Calculated properties

At the DFT-PBEsol level, tetragonal Mn2NiMg3 [P4/mmm] shows a conventional cell volume (6 atoms) of 91.94 Å³. According to r2SCAN+rVV10, trigonal Pb3As2Se6 [P-3] has a conventional cell volume (11 atoms) of 321.0 Å³. According to rSCAN, CoSi [Fm-3m] has a conventional cell volume (Z = 4) of 99.62 Å³. According to DFT-PBE, monoclinic Ca2FeTiO6 [P21/c] has a conventional cell volume (Z = 2) of 216.0 Å³. At the PET-MAD-S 1.6+D3(BJ) (machine-learned potential) level, wurtzite CuCl [P63mc] shows a conventional cell volume (Z = 2) of 75.08 Å³. According to BEEF-vdW, Ge2S3Te [P3m1] has a conventional cell volume of 142.6 Å³, a number of atoms in the cell of 6 and a volume per atom of 23.76 Å³. At the AM05 level, Sr4Ag3AuBi4 [P-43m] shows a conventional cell volume (Z = 1) of 359.6 Å³. At the TM level, PdIn2 [Fm-3m] shows a conventional cell volume of 257.3 Å³ and a number of formula units Z of 4. According to DFT-PBEsol, tetragonal Sr2NaLaIr [P4/mmm] has a conventional cell volume (5 atoms) of 194.3 Å³. At the r2SCAN+U+rVV10 level, tetragonal K2VBr4F2 [I4/mmm] shows a conventional cell volume of 464.4 Å³ and a number of atoms in the cell of 18. At the r2SCAN+rVV10 level, monoclinic NbO2(ClO2) [P21/m] shows a conventional cell volume of 173.6 Å³ and a number of atoms in the cell of 12. At the DFT-r2SCAN level, tetragonal Ag2CuPSe4 [I-4] shows a conventional cell volume (16 atoms) of 372.5 Å³. At the CHGNet 0.3.0 (machine-learned potential) level, tetragonal SrCuTeF [P4/nmm] shows a conventional cell volume of 172.9 Å³ and a number of atoms in the cell of 8. According to PET-MAD-S 1.6 (machine-learned potential), WMoAl10 [P312] has a conventional cell volume of 180.8 Å³ and a number of atoms in the cell of 12. According to r2SCAN+rVV10, hexagonal NaPd2S3 [P63mc] has a conventional cell volume (24 atoms) of 475.0 Å³. At the SevenNet-l3i5 (machine-learned potential) level, orthorhombic BaAu2Si [Pmmn] shows a conventional cell volume (Z = 2) of 207.0 Å³. According to DFT-PBEsol, vacancy-ordered double perovskite Cs2PdI6 has a conventional cell volume (36 atoms) of 1397 Å³. According to vdW-DF2, D019 LaAl3 has a conventional cell volume of 189.6 Å³ and a number of formula units Z of 2. At the DFT-r2SCAN level, Li2Zn5As4 [P-42m] shows a conventional cell volume (11 atoms) of 202.6 Å³. According to DFT-r2SCAN, orthorhombic Ba2ScInO5 [Ima2] has a conventional cell volume of 594.7 Å³ and a number of formula units Z of 4. At the PET-MAD-S 1.6 (machine-learned potential) level, tetragonal Nb2MoGa2 [P4/mbm] shows a conventional cell volume of 162.1 Å³ and a number of formula units Z of 2. According to DFT-r2SCAN, tetragonal La4Zn3Ge [P4/mmm] has a conventional cell volume (Z = 1) of 213.1 Å³. According to HSE06+D3(BJ), rhombohedral CaAs2S4 [R-3m] has a conventional cell volume (hexagonal axes) of 421.2 Å³ and a number of atoms in the cell of 21. At the rev-vdW-DF2 level, GaAlNP [Pmn21] shows a conventional cell volume (8 atoms) of 123.6 Å³. According to DFT-r2SCAN, orthorhombic CaFeN3 [Pmma] has a conventional cell volume (20 atoms) of 275.4 Å³ and a volume per atom of 13.77 Å³. At the DFT-r2SCAN level, cubic KB6 [Pm-3m] shows a conventional cell volume (7 atoms) of 74.66 Å³. According to DFT-PBEsol, monoclinic Pd8CdAu7Bi2 [Cm] has a conventional cell volume of 604.7 Å³ and a number of atoms in the cell of 36. According to DFT-r2SCAN, monoclinic FeAu4 [C2/m] has a conventional cell volume of 335.6 Å³ and a number of formula units Z of 4. According to DFT-HSE06, tetragonal ZnY2ScC [P4/mmm] has a conventional cell volume of 108.1 Å³ and a number of atoms in the cell of 5. At the DFT-HSE06 level, tetragonal BaCa3Sb2O [I4mm] shows a conventional cell volume of 399.6 Å³ and a number of atoms in the cell of 14. At the DFT (LDA) level, tetragonal CoNiSi4 [P4/mmm] shows a conventional cell volume (Z = 1) of 74.19 Å³. At the MACE-MPA-0 (machine-learned potential) level, Ag3RhCo6 [P3m1] shows a conventional cell volume (Z = 1) of 135.9 Å³ and a volume per atom of 13.59 Å³.